Computed values

Compound, Space group, Method, Average volume per atom [Å³/atom]
TaVCo, #38, r2SCAN meta-GGA, 14
Cs3Ag, #189, r2SCAN meta-GGA, 85
Mg5HgO6, C2/m, HSE06 hybrid DFT, 10
CaMg5Sn6, #71, r2SCAN meta-GGA, 24
CaRh3SnSi, #187, r2SCAN meta-GGA, 18
PtAuIn2, #164, vdW-DF-cx, 21
TiNi2Cu, #123, DFT (PBEsol), 12
In3Ga2N5, #119, MACE-MPA-0 (machine-learned potential), 14
AgBiO(AsO4), #15, r2SCAN meta-GGA, 15
RbPuRuO6, Imma, r2SCAN meta-GGA, 16
K2PtSe2, #71, r²SCAN+rVV10, 26
Zr4Fe2N, #227, r2SCAN meta-GGA, 16